Computed values

[DFT-PBEsol] tetragonal IrCoGa2 (P4/mmm): unit cell volume (Z = 1) = 50.56 Å³, volume per atom = 12.64 Å³
[r2SCAN+D3(BJ)] monoclinic Sn2ZrSe5Te (Cm): unit cell volume (18 atoms) = 492.9 Å³
[HSE06+D3] N (P42/mnm) (remark: doubtful: two programs disagree under rVV10): unit cell volume (4 atoms) = 84.12 Å³
[hybrid DFT (HSE06)] rhombohedral NiAlH6 (R-3): unit cell volume (hexagonal axes) = 190.7 Å³, number of formula units Z = 3
[DFT (LDA)] monoclinic Ni4Hg3Sn3 (P2/m): unit cell volume (Z = 1) = 169.4 Å³
[PET-OMat-S (machine-learned potential)] monoclinic NiPd (C2/m): unit cell volume = 105.4 Å³, number of atoms in the cell = 8
[hybrid DFT (HSE06)] Nb5MnRh4 (P4/mmm): unit cell volume = 152.3 Å³, number of formula units Z = 1
[r2SCAN+rVV10] rhombohedral PtIrTe3 (R-3m): unit cell volume (hexagonal axes, 30 atoms) = 712.2 Å³
[DFT-PBEsol] calcite-type iron(II) carbonate: unit cell volume (hexagonal axes, Z = 6) = 281.7 Å³
[DFT (r2SCAN)] monoclinic NiAgAl3 (Cm): unit cell volume (Z = 2) = 150.5 Å³
[optB88-vdW] NiNb2O6 (Pbcn): unit cell volume (36 atoms) = 405.0 Å³
[DFT (LDA)] omega-phase titanium: unit cell volume (3 atoms) = 47.60 Å³